zinc-blende GaAs (F-43m, no. 216), Be dopant on a Ga site adjacent to a Be dopant on a Ga site; r2SCAN; lowest total energy found for defects 5.67 Å apart minus that of the nearest pair in the -2 charge state: -0.11 eV
monoclinic HfO2 (P2_1/c, no. 14), O vacancy adjacent to a Zr dopant on a Hf site; r2SCAN; lowest total energy found for defects 4.87 Å apart minus that of the nearest pair in the +2 charge state: 0.03 eV; lowest total energy found for defects 4.98 Å apart minus that of the nearest pair in the +2 charge state: 0.04 eV
beta-SiC, N dopant on a C site adjacent to a B dopant on a Si site; r2SCAN; lowest total energy found for defects 3.61 Å apart minus that of the nearest pair in the 0 charge state: 0.47 eV